DFT results

Compound & Symmetry & Theory & Unit cell volume (20 atoms) [Å³] & Volume per atom [Å³] \\
\hline
Cs$_{2}$Mg$_{3}$SnSb$_{4}$ & P4$_{2}$/mcm & DFT-PBE & 727.4 & 36.37 \\